DFT results

Compound  Symmetry  System  Functional  Remark  Result
SrPdBr6  R-3, rhombohedral  uniaxial strain ∥ [1-100]: +2%, transverse dimensions constant  HSE06  -  calculated direct band gap 1.914 eV
Rh2PtSn  P4/mmm  -  r²SCAN  -  density of states at the Fermi level 0.73 per eV per atom
CeSi2 (cerium disilicide)  I4_1/amd, tetragonal  -  r²SCAN  -  μ_Ce 0.81 μB
Mo8P5 contact on Si(111)  -  -  r²SCAN with HSE06 band edges  this method failed its lab check  Schottky barrier to the conduction band 0.66 eV; Schottky barrier to the valence band 0.46 eV
LaNiIrO6  P312, trigonal  Ir 4f7/2 photoelectron line  r²SCAN+U  -  core-electron binding energy (CEBE) measured from the VB top 62.71 eV
CsCuZrSe3  Cmcm, orthorhombic  -  r²SCAN+rVV10  -  hole effective mass along the a axis 0.22 m_e; c-axis hole mass mh,c 0.61 m_e; hole effective mass along the b axis 9.1 m_e
AgZn16Si15O48  P1, triclinic  -  r²SCAN  -  V/N 11.1 Å3/atom
CaSe  P63/mmc  -  r²SCAN+SOC  -  energy separation of the spin-split valence bands 0.00 meV; valence-band spin-splitting constant 0.00 eV Å; CB spin splitting 0.00 meV; conduction-band spin-splitting coefficient α 0.00 eV Å
Ba2SeH2  I4/mmm  -  PBEsol  -  εs 13.1
Y2Pd3CuGe4  P-4m2, tetragonal  -  r²SCAN  -  elastic tensor component C11 164 GPa; elastic tensor component C12 81.4 GPa; elastic tensor component C13 113 GPa; elastic tensor component C33 155 GPa; elastic tensor component C44 35.6 GPa; elastic tensor component C66 35.6 GPa
Ag2GeSe2S  Cmc2_1, orthorhombic  -  r²SCAN+rVV10 and r²SCAN  -  elastic tensor component C44 10.4 GPa; elastic tensor component C55 13.7 GPa; elastic tensor component C66 11.2 GPa
Pd4Ag  R-3m, rhombohedral  -  HSE06  -  average DOS within approximately ±0.2 eV of the Fermi level 1.016 states/eV per atom